DFT results

r²SCAN run on Ba10V6O25 (P-6) finished: total magnetic moment = 0.00 μB per formula unit
r²SCAN run on monoclinic K2CN2 (C2/m) finished: total magnetic moment = 0.00 μB per formula unit
r2SCAN+U+rVV10 run on monoclinic RbCo2O3 (Cc) finished: total magnetic moment = 1.00 μB per formula unit
r²SCAN run on monoclinic Ca2AlVO6 (C2/m) finished: total magnetic moment = 0.00 μB per formula unit
r²SCAN run on monoclinic Ba4SrH4(CN2)3 (C2/m) finished: total magnetic moment = 0.00 μB per formula unit
r2SCAN+rVV10 run on hexagonal SrCuSi (P6_3/mmc) finished: total magnetic moment = 0.00 μB per formula unit
GGA-PBE run on trigonal HgSe (P3_221) finished: total magnetic moment = 0.00 μB per formula unit
r2SCAN+rVV10 run on monoclinic Li6Sn4S5 (C2/m) finished: total magnetic moment = 0.00 μB per formula unit
r²SCAN run on triclinic Fe2CoNiSb8 (P-1) finished: total magnetic moment = 0.27 μB per formula unit
r²SCAN run on rhombohedral TaNbV2O6 (R3) (remark: other calculations of this phase find no net moment) finished: total magnetic moment = 3.99 μB per formula unit
HISS run on Fe5Ir (Cmmm) finished: total magnetic moment = 15.47 μB per formula unit
r2SCAN+U run on monoclinic CaWF5 (C2/c) finished: total magnetic moment = 0.00 μB per formula unit
r²SCAN run on cubic Ti3SnB (Pm-3m) finished: total magnetic moment = 0.00 μB per formula unit
r²SCAN run on cubic Ta6Ga2CN (Fm-3m) finished: total magnetic moment = 1.39 μB per formula unit
r²SCAN run on monoclinic GaZr3Te3 (P2_1/m) finished: total magnetic moment = 0.00 μB per formula unit
r2SCAN+U run on Ca2FeOsO6 (P21) finished: total magnetic moment = 0.00 μB per formula unit